| Compound | Symmetry | Method | Result |
|---|---|---|---|
| B₆Co₂NiY₂ | Cmmm, orthorhombic | DFT (r2SCAN) | imaginary part of the dielectric constant due to interband transitions at 3 eV 11; imaginary part of the dielectric constant due to interband transitions at 5 eV 6.2 |
| GaIrMgPd | F4̄3m, cubic | DFT (r2SCAN) | imaginary part of the dielectric constant due to interband transitions at 3 eV 9.6; imaginary part of the dielectric constant due to interband transitions at 5 eV 7.0 |
| Cu₂FS | Imma, orthorhombic | DFT (r2SCAN) | imaginary part of the dielectric constant due to interband transitions at 3 eV 1.2; imaginary part of the dielectric constant due to interband transitions at 5 eV 5.1 |
| BaAu6Si2 | P4/mmm | DFT (r2SCAN) | imaginary part of the dielectric constant due to interband transitions at 3 eV 10; imaginary part of the dielectric constant due to interband transitions at 5 eV 5.1 |
| Rh₇Y₃Zn₂ | R3̄m, rhombohedral | DFT (r2SCAN) | imaginary part of the dielectric constant due to interband transitions at 0.5 eV 110; imaginary part of the dielectric constant due to interband transitions at 0.75 eV 68; imaginary part of the dielectric constant due to interband transitions at 1 eV 57; imaginary part of the dielectric constant due to interband transitions at 1.25 eV 54; imaginary part of the dielectric constant due to interband transitions at 1.5 eV 42; imaginary part of the dielectric constant due to interband transitions at 2 eV 26 |
| Al₂SiSnSr | P3m1, trigonal | DFT (r2SCAN) | imaginary part of the dielectric constant due to interband transitions at 3 eV 28; imaginary part of the dielectric constant due to interband transitions at 5 eV 7.5 |
| Cu₂Sc₂Y | Cmcm, orthorhombic | DFT (r2SCAN) | imaginary part of the dielectric constant due to interband transitions at 0.5 eV 75; imaginary part of the dielectric constant due to interband transitions at 0.75 eV 54; imaginary part of the dielectric constant due to interband transitions at 1 eV 28; imaginary part of the dielectric constant due to interband transitions at 1.25 eV 17; imaginary part of the dielectric constant due to interband transitions at 1.5 eV 14; imaginary part of the dielectric constant due to interband transitions at 2 eV 11 |
| Bi₄Pd₅ | C2/m, monoclinic | DFT (r2SCAN) | imaginary part of the dielectric constant due to interband transitions at 0.5 eV 106; imaginary part of the dielectric constant due to interband transitions at 0.75 eV 69; imaginary part of the dielectric constant due to interband transitions at 1 eV 48; imaginary part of the dielectric constant due to interband transitions at 1.25 eV 35; imaginary part of the dielectric constant due to interband transitions at 1.5 eV 29; imaginary part of the dielectric constant due to interband transitions at 2 eV 24 |
| Au₂Ba₂In | C2/c, monoclinic | DFT (r2SCAN) | imaginary part of the dielectric constant due to interband transitions at 3 eV 4.4; imaginary part of the dielectric constant due to interband transitions at 5 eV 6.1 |
| AlGe₃Pd₄Sr₂ | P4̄m2, tetragonal | DFT (r2SCAN) | imaginary part of the dielectric constant due to interband transitions at 3 eV 4.5; imaginary part of the dielectric constant due to interband transitions at 5 eV 5.6 |
| Mo2TeSe2S | P3m1 | r2SCAN+rVV10 | imaginary part of the dielectric constant due to interband transitions at 3 eV 15; imaginary part of the dielectric constant due to interband transitions at 5 eV 14 |
| dimanganese nitride (Mn₂N) | C2/m, monoclinic | DFT (r2SCAN) | imaginary part of the dielectric constant due to interband transitions at 0.5 eV 17; imaginary part of the dielectric constant due to interband transitions at 0.75 eV 27; imaginary part of the dielectric constant due to interband transitions at 1 eV 21; imaginary part of the dielectric constant due to interband transitions at 1.25 eV 17; imaginary part of the dielectric constant due to interband transitions at 1.5 eV 16; imaginary part of the dielectric constant due to interband transitions at 2 eV 19 |
| CaRh₂Ta | P4/mmm, tetragonal | DFT (r2SCAN) | imaginary part of the dielectric constant due to interband transitions at 3 eV 14; imaginary part of the dielectric constant due to interband transitions at 5 eV 13 |
| NbNi₆Sb | Pmm2, orthorhombic | DFT (r2SCAN) | imaginary part of the dielectric constant due to interband transitions at 0.5 eV 59; imaginary part of the dielectric constant due to interband transitions at 0.75 eV 51; imaginary part of the dielectric constant due to interband transitions at 1 eV 38; imaginary part of the dielectric constant due to interband transitions at 1.25 eV 33; imaginary part of the dielectric constant due to interband transitions at 1.5 eV 32; imaginary part of the dielectric constant due to interband transitions at 2 eV 30 |
| GaSnZr₆ | Pm3̄, cubic | DFT (r2SCAN) | imaginary part of the dielectric constant due to interband transitions at 0.5 eV 123; imaginary part of the dielectric constant due to interband transitions at 0.75 eV 64; imaginary part of the dielectric constant due to interband transitions at 1 eV 39; imaginary part of the dielectric constant due to interband transitions at 1.25 eV 37; imaginary part of the dielectric constant due to interband transitions at 1.5 eV 28; imaginary part of the dielectric constant due to interband transitions at 2 eV 21 |
| La4Pd2In5 | P2/m | DFT (r2SCAN) | imaginary part of the dielectric constant due to interband transitions at 3 eV 11; imaginary part of the dielectric constant due to interband transitions at 5 eV 7.6 |
| AsGaY₂ | Cmcm, orthorhombic | DFT (r2SCAN) | imaginary part of the dielectric constant due to interband transitions at 3 eV 12; imaginary part of the dielectric constant due to interband transitions at 5 eV 8.0 |
| GaRh₂Sr₂Zn | Ibam, orthorhombic | DFT (r2SCAN) | imaginary part of the dielectric constant due to interband transitions at 0.5 eV 53; imaginary part of the dielectric constant due to interband transitions at 0.75 eV 40; imaginary part of the dielectric constant due to interband transitions at 1 eV 24; imaginary part of the dielectric constant due to interband transitions at 1.25 eV 26; imaginary part of the dielectric constant due to interband transitions at 1.5 eV 23; imaginary part of the dielectric constant due to interband transitions at 2 eV 17 |
| AgPd₅Pt₄ | P4/mmm, tetragonal | DFT (r2SCAN) | imaginary part of the dielectric constant due to interband transitions at 0.5 eV 124; imaginary part of the dielectric constant due to interband transitions at 0.75 eV 65; imaginary part of the dielectric constant due to interband transitions at 1 eV 47; imaginary part of the dielectric constant due to interband transitions at 1.25 eV 37; imaginary part of the dielectric constant due to interband transitions at 1.5 eV 31; imaginary part of the dielectric constant due to interband transitions at 2 eV 18 |
| Al₄IrPd | C2/m, monoclinic | DFT (r2SCAN) | imaginary part of the dielectric constant due to interband transitions at 3 eV 18; imaginary part of the dielectric constant due to interband transitions at 5 eV 14 |
| CrMnTi | Imma, orthorhombic | DFT (r2SCAN) | imaginary part of the dielectric constant due to interband transitions at 3 eV 22; imaginary part of the dielectric constant due to interband transitions at 5 eV 9.5 |
| Al₂NiSi₂ | Immm, orthorhombic | DFT (r2SCAN) | imaginary part of the dielectric constant due to interband transitions at 0.5 eV 19; imaginary part of the dielectric constant due to interband transitions at 0.75 eV 21; imaginary part of the dielectric constant due to interband transitions at 1 eV 17; imaginary part of the dielectric constant due to interband transitions at 1.25 eV 13; imaginary part of the dielectric constant due to interband transitions at 1.5 eV 12; imaginary part of the dielectric constant due to interband transitions at 2 eV 20 |
| Nb₄Zn | Fmmm, orthorhombic | DFT (r2SCAN) | imaginary part of the dielectric constant due to interband transitions at 3 eV 18; imaginary part of the dielectric constant due to interband transitions at 5 eV 12 |
| Os3Sn7 | Im-3m | DFT (r2SCAN) | imaginary part of the dielectric constant due to interband transitions at 3 eV 23; imaginary part of the dielectric constant due to interband transitions at 5 eV 21 |